Within r2SCAN meta-GGA, trigonal RhPt4Cu7 (space group P-3m1) is found to have a density of electronic states at εF of 0.47 per eV per atom. triclinic C12H12O2S (space group P1) was studied in r2SCAN+rVV10, where its me* at 16° from b equals 3.3 m_e and its me* (17° from a*) equals 5.8 m_e. The (10-14) facet of rhombohedral NaInO2 (sodium indate) (space group R-3m) was studied in r2SCAN meta-GGA, where its specific surface energy equals 0.79 J/m^2. Within r2SCAN with HSE06 band edges, vanadium on the Zn site in orthorhombic Y2ZnS4 (space group Pnma) (remark: further charges may be stable) is found to have an E_ZPL (hole capture, initial charge 0) of 1.98 eV, a Franck-Condon shift dFC for capture of a hole by a center of charge 0 of 0.57 eV, an average phonon energy ⟨ħω⟩ for hole trapping at a defect of charge 0 of 35 meV, a lower limit of the Huang-Rhys parameter for hole capture at q = 0 of 16.4, a classical hole capture barrier (q = 0) of 0.86 eV and a photoluminescence peak energy for radiative recombination of a valence-band hole with the defect in charge state 0 of 1.41 eV. Within r2SCAN meta-GGA, orthorhombic CaMg2Ru (space group Cmcm) is found to have a bare Drude plasma energy of 3.70 eV, a lowest principal unscreened plasma frequency of 3.31 eV, a lowest plasmon energy of 6.50 eV, a plasmonic figure of merit −ε′/ε″ at 633 nm of 0.16, a solar absorptance αs (opaque) of 39 % and a T_lum (film thickness 10 nm) of 26 %. triclinic C10H7Br3N2O (space group P-1) was studied in r2SCAN+rVV10 shifted to the HSE06 gap, where its refractive index in the long-wavelength limit equals 1.97, its optical dielectric constant equals 3.88, its n(589 nm) equals 2.09, its Δn(λ → ∞) equals 0.461, its refractive-index anisotropy at 589 nm equals 0.590 and its Abbe coefficient equals 8.7. Within r2SCAN+U shifted to the HSE06 gap, gillespite II (BaFeSi4O10) is found to have a refractive index along the a axis at 589 nm of 1.64, a refractive index along the b axis at 589 nm of 1.63 and a refractive index at 589 nm for light polarized along c of 1.65. In experiments on BaFeSi4O10 (gillespite, P4/ncc), the refractive index is 1.621 (at 589 nm, in the basal plane) and the refractive index is 1.619 (at 589 nm, along c). rhombohedral AgAuSn6 (space group R-3) was studied in r2SCAN meta-GGA, where its main component Vzz of the EFG tensor at Ag equals 6.26 ×10²¹ V/m², its asymmetry parameter η of the Ag EFG tensor equals 0.01, its main component Vzz of the EFG tensor at Sn equals -6.48 ×10²¹ V/m² and its asymmetry parameter η of the Sn EFG tensor equals 0.12.